{"compound": "SrPtAuIn", "space_group": "R3m", "method": "DFT-r2SCAN", "Im ε_inter at ħω = 0.5 eV": 84, "Im ε_inter at ħω = 0.75 eV": 29, "Im ε_inter at ħω = 1 eV": 17, "Im ε_inter at ħω = 1.25 eV": 14, "Im ε_inter at ħω = 1.5 eV": 12, "Im ε_inter at ħω = 2 eV": 6.8}